DFT results

r2SCAN with HSE06 band edges predicts that Na2Ga2GeO6 (C2/m, #12) has a p-type Fermi-level pinning energy relative to the valence band maximum of 2.38 eV and an n-type pinning energy below the conduction band minimum of 1.16 eV.

r2SCAN with HSE06 band edges predicts that cubic Hf3N4 (I-43d, #220) has a p-type Fermi-level pinning energy relative to the valence band maximum of -0.03 eV and an n-type pinning energy below the conduction band minimum of 0.33 eV.